{"formula": "monoclinic Mo₂Sc₂C₃", "sg": "C2/m", "xc": "r²SCAN", "mean Bader basin volume (Sc) [Å³]": 10.1, "mean Bader basin volume (Mo) [Å³]": 16.0, "mean Bader basin volume (C) [Å³]": 13.1}
{"formula": "triclinic C₂₆H₂₄Cl₂FeN₈O₁₀S₂", "sg": "P-1", "xc": "r²SCAN+rVV10", "mean Bader basin volume (Fe) [Å³]": 8.4, "mean Bader basin volume (C) [Å³]": 9.9, "mean Bader basin volume (O) [Å³]": 16.1, "mean Bader basin volume (N) [Å³]": 13.1, "mean Bader basin volume (H) [Å³]": 5.8, "mean Bader basin volume (S) [Å³]": 24.8}
{"formula": "hexagonal RhV₃Nb₂", "sg": "P6₃/mmc", "xc": "r²SCAN", "mean Bader basin volume (Nb) [Å³]": 16.1, "mean Bader basin volume (V) [Å³]": 12.7, "mean Bader basin volume (Rh) [Å³]": 20.4}
{"formula": "Sc3CS2", "sg": "C2/m", "xc": "r²SCAN", "mean Bader basin volume (Sc) [Å³]": 10.1, "mean Bader basin volume (C) [Å³]": 18.7, "mean Bader basin volume (S) [Å³]": 23.7}
{"formula": "rhombohedral Be₁₅Cu₂Hf₂", "sg": "R-3m", "xc": "r²SCAN", "mean Bader basin volume (Hf) [Å³]": 14.1, "mean Bader basin volume (Cu) [Å³]": 18.3, "mean Bader basin volume (Be) [Å³]": 6.2}
{"formula": "monoclinic C₁₂H₁₈N₂O₂", "sg": "P2₁/c", "xc": "r²SCAN+rVV10", "mean Bader basin volume (C) [Å³]": 7.3, "mean Bader basin volume (H) [Å³]": 6.1, "mean Bader basin volume (O) [Å³]": 16.9, "mean Bader basin volume (N) [Å³]": 11.1}
{"formula": "tetragonal Al₂InSc₃", "sg": "P4/mmm", "xc": "r²SCAN", "mean Bader basin volume (Sc) [Å³]": 13.2, "mean Bader basin volume (In) [Å³]": 29.3, "mean Bader basin volume (Al) [Å³]": 26.5}
{"formula": "triclinic Sn₂CdF₆", "sg": "P-1", "xc": "r²SCAN+rVV10", "mean Bader basin volume (Cd) [Å³]": 13.4, "mean Bader basin volume (Sn) [Å³]": 23.6, "mean Bader basin volume (F) [Å³]": 13.5}
{"formula": "orthorhombic PdY₂Te₃", "sg": "Pnma", "xc": "r²SCAN+rVV10", "mean Bader basin volume (Y) [Å³]": 16.4, "mean Bader basin volume (Pd) [Å³]": 22.8, "mean Bader basin volume (Te) [Å³]": 34.5}
{"formula": "orthorhombic VTi₂B₂", "sg": "Immm", "xc": "r²SCAN", "mean Bader basin volume (Ti) [Å³]": 9.9, "mean Bader basin volume (V) [Å³]": 12.2, "mean Bader basin volume (B) [Å³]": 12.1}
{"formula": "orthorhombic Ni₁₀NbY", "sg": "Pmmm", "xc": "r²SCAN", "mean Bader basin volume (Y) [Å³]": 14.0, "mean Bader basin volume (Nb) [Å³]": 14.4, "mean Bader basin volume (Ni) [Å³]": 12.3}
{"formula": "triclinic AlHTe", "sg": "P1", "xc": "r²SCAN+rVV10", "mean Bader basin volume (Al) [Å³]": 11.6, "mean Bader basin volume (H) [Å³]": 10.1, "mean Bader basin volume (Te) [Å³]": 49.4}